Simulation summary

I41md TaP(001) on P-62m TaN(10-11)
functional: r²SCAN+rVV10
minimum distance across the interface d_min: 2.04 Å
contact potential across the interface: 0.47 eV

orthorhombic magnesium scandium oxide Mg2ScO3 (Immm)
functional: GGA-PBEsol
electron-phonon-coupling-weighted log-average phonon energy: 32.1 meV
λ⟨ω²⟩: 353 meV²

La4AsSe3 (I4/mmm)
functional: r²SCAN+rVV10
remark: metallic, and in good metals electrons carry most of the heat
B/G: 1.88
speed of sound (longitudinal): 4.50 km/s
transverse sound velocity: 2.51 km/s
average sound velocity: 2.80 km/s
Debye temperature TD: 273 K
minimum lattice thermal conductivity κ_min: 0.57 W/(m K)

tetragonal strontium germanide Sr5Ge3 (I4/mcm)
functional: r²SCAN
interband part of Im ε(ω) at a photon energy of 0.5 eV: 3.6
interband part of Im ε(ω) at a photon energy of 0.75 eV: 6.2
interband part of Im ε(ω) at a photon energy of 1 eV: 6.6
interband part of Im ε(ω) at a photon energy of 1.25 eV: 7.5
interband part of Im ε(ω) at a photon energy of 1.5 eV: 11
interband part of Im ε(ω) at a photon energy of 2 eV: 12

trigonal La3P2S (P-3m1)
functional: r²SCAN+rVV10
real part of the dielectric function at 633 nm: 8.2
ε2 at 633 nm: 2.7

orthorhombic strontium calcium germanide SrCa3Ge2 (Pmc2_1), Ge vacancy, Wyckoff position 2a (0, 0.36, 0.76)
functional: r²SCAN with HSE06 band edges
remark: further charges may be stable
ZPL for capture of a valence-band hole (initial charge state +1): 0.48 eV
relaxation energy for hole capture in charge state +1: 0.16 eV
avg. phonon energy (h⁺ capture at q = +1): 21 meV
S (Huang–Rhys, lower bound) for h⁺ capture at q = +1: 7.8
classical barrier height Eb for nonradiative h⁺ capture at q = +1: 0.16 eV
free-to-bound emission peak (radiative hole capture, initial q = +1): 0.32 eV

triclinic MnIn(BO3)2 (P-1)
functional: r²SCAN+U
2p-projected electron count per B site in the occupied bands: 1.0
normalized first moment of the occupied B 2p projected density of states about the VBM: -5.28 eV
2p-projected electron count per O site in the occupied bands: 4.9
normalized first moment of the occupied O 2p projected density of states about the VBM: -3.68 eV

orthorhombic lead oxide Pb3O4 (Pbam), conduction electrons
functional: r²SCAN + SOC
Seebeck coefficient (1e+18 cm⁻³ doping, 600 K): -575 μV/K
Seebeck coefficient (1e+19 cm⁻³ doping, 600 K): -378 μV/K
Seebeck coefficient (1e+20 cm⁻³ doping, 600 K): -192 μV/K
Seebeck coefficient (1e+21 cm⁻³ doping, 600 K): -63 μV/K

rhombohedral Cd7BeSeTe7 (R3m)
functional: r²SCAN
ρ: 5.582 g/cm3
mean NN distance: 2.730 Å
unit-cell parameter a: 4.520 Å
c-axis lattice parameter: 89.19 Å
average of the 4 shortest interatomic distances from the Be site: 2.627 Å

tetragonal barium telluride BaTe3 (P-42_1m)
functional: r²SCAN
hole polaron binding energy (Fröhlich model): 19 meV
Fröhlich binding energy for electrons: 14 meV

PdCu2Au3In3 (P-62m)
functional: r²SCAN
reflectance at 450 nm: 60 %
reflectance at 550 nm: 60 %
reflectance at 633 nm: 77 %
reflectance at 650 nm: 78 %

triclinic C17H22O5S (P1), at p = 6 GPa
functional: HSE06+D3(BJ)
remark: doubtful: the cell isn't fully relaxed
me*: 6.95 m0

tetragonal yttrium iridium phosphide Y2Ir5P2 (P4/mmm)
functional: r²SCAN
Bader partial charge averaged over Y sites: 1.82 e
Bader partial charge averaged over Ir sites: -0.66 e
Bader partial charge averaged over P sites: -0.16 e

tetragonal Cu2AuAsSe4 (I-42m), hole carriers
functional: r²SCAN + SOC
remark: The undoped crystal's own electrons and holes change the coefficient by 10 μV/K or more up to 10²¹ per cm³ at 300 K, up to 10²¹ at 600 K and up to 10²¹ at 900 K, and the second set's often at heavier doping and lower temperature too. Those values hang on the overlap, and on giving electrons and holes the same relaxation time. r2SCAN can close a real gap
Seebeck coefficient (1e+18 cm⁻³ doping, 900 K): 42 μV/K
Seebeck coefficient (1e+19 cm⁻³ doping, 900 K): 42 μV/K
Seebeck coefficient (1e+20 cm⁻³ doping, 900 K): 47 μV/K
Seebeck coefficient (1e+21 cm⁻³ doping, 900 K): 72 μV/K

orthorhombic intermetallic Ca2Ni2Ag (Immm)
functional: r²SCAN
remark: metallic, and in good metals electrons carry most of the heat
B/G: 2.53
speed of sound (longitudinal): 4.46 km/s
transverse sound velocity: 2.27 km/s
average sound velocity: 2.54 km/s
Debye temperature TD: 281 K
minimum lattice thermal conductivity κ_min: 0.69 W/(m K)

monoclinic Ag2Ga2Te3Se (C2), Fe substitutional on Ga
functional: r²SCAN+rVV10 with HSE06 band edges
E(0/−) - E_VBM: 0.71 eV
E_CBM - E(0/−): 0.55 eV

MnGa2F6 (C2/c)
functional: r²SCAN+U
constant-volume specific heat capacity at 298 K: 0.620 kJ/(kg K)

Ti3TeI4Br3 (P3m1)
functional: r²SCAN+U+rVV10
net magnetic moment μ: 0.00 μ_B/atom

tetragonal intermetallic FeRu3Ga2 (P4/mmm)
functional: r²SCAN
3d-projected electron count per Fe site in the occupied bands: 6.4
iron 3d band centre (filled states only, Fermi level at zero): -3.55 eV
4d-projected electron count per Ru site in the occupied bands: 7.5
ruthenium 4d band centre (filled states only, Fermi level at zero): -2.37 eV
4s-projected electron count per Ga site in the occupied bands: 1.0
gallium 4s band centre (filled states only, Fermi level at zero): -7.51 eV

triclinic C7H13Cl2N3OPt (P-1)
functional: r²SCAN+rVV10
2p-projected electron count per N site in the occupied bands: 3.8
normalized first moment of the occupied N 2p projected density of states about the VBM: -6.00 eV
1s-projected electron count per H site in the occupied bands: 0.5
normalized first moment of the occupied H 1s projected density of states about the VBM: -6.11 eV
5d-projected electron count per Pt site in the occupied bands: 8.5
normalized first moment of the occupied Pt 5d projected density of states about the VBM: -1.41 eV

FeCu5 (Amm2)
functional: r²SCAN
main component Vzz of the EFG tensor at Fe: -5.21 ×10²¹ V/m²
ηQ(Fe): 0.17

orthorhombic scandium aluminum selenide ScAlSe3 (Pnma), at a temperature of 300 K
functional: r²SCAN+rVV10
lattice thermal conductivity along the a axis: 4.1 W/(m K)
lattice thermal conductivity κl in the b direction: 14 W/(m K)
lattice thermal conductivity along [001]: 4.2 W/(m K)

(10-12)-oriented 6H-Ba3Cr2WO9 surface (P6_3/mmc), outermost layer a half layer of Ba, subsurface BaO2, from the bulk band edges
functional: r²SCAN+U
surface EA: 1.14 eV

Mg5Ga4 (C2/m)
functional: r²SCAN
enthalpy of formation: -0.13 eV atom⁻¹

orthorhombic tin sulfide SnS (P2_12_12_1)
functional: r²SCAN+rVV10
elastic stiffness constant C44: 18.1 GPa
elastic stiffness constant C55: 16.7 GPa
elastic stiffness constant C66: 2.4 GPa

BaSr (P-3m1), (10-10) surface, 11.0 Å film
functional: GGA-PBEsol
work function φ: 2.47 eV

MgGeAs2 (Pna21)
functional: HSE
frequency of the lowest Γ-point optical mode (negative values denote imaginary frequencies): 57.92 cm^-1

monoclinic calcium europium iodide CaEuI4 (P2/m)
functional: r²SCAN+rVV10
net magnetic moment μ: 1.17 μ_B/atom

monoclinic sodium cerium silver selenide NaCeAgSe3 (P2_1/m)
functional: HSE
theoretical direct band gap: 1.09 eV
theoretical fundamental gap including spin–orbit effects: 0.86 eV
theoretical minimum vertical band gap in the presence of SOC: 0.96 eV

double perovskite Ba2ZnReO6
functional: r²SCAN
absolute local spin moment on Re including SOC: 0.43 μB
spin contribution to the total magnetic moment with SOC: 0.95 μB per formula unit

triclinic C7H8Cl3N4ORe (P-1)
functional: HSE
theoretical energy gap: 2.54 eV

tetragonal intermetallic ZrNi2Rh (P4/mmm)
functional: r²SCAN
incompressibility: 196 GPa